DFT results

TaRbSe2 [P-6m2, hexagonal] was studied in r²SCAN, where its lowest zone-center optical phonon frequency (negative if imaginary) equals 73.59 1/cm, its directionally averaged lattice thermal conductivity κL at room temperature equals 6.290 W m⁻¹ K⁻¹, its lattice thermal conductivity κ⊥ (normal to c) at room temperature equals 7.570 W m⁻¹ K⁻¹, its c-axis phonon thermal conductivity κph at room temperature equals 3.731 W m⁻¹ K⁻¹ and its directionally averaged lattice thermal conductivity at room temperature without isotope scattering equals 6.427 W m⁻¹ K⁻¹.